First-principles data

At the PBEsol level, intermetallic LiNi2Al4 (R-3m) shows a shear modulus G of 68 GPa and an elastic modulus of 170 GPa.
According to r2SCAN+rVV10, Na3V5O14 (P-1) has a shear modulus G of 12 GPa and an elastic modulus of 33 GPa.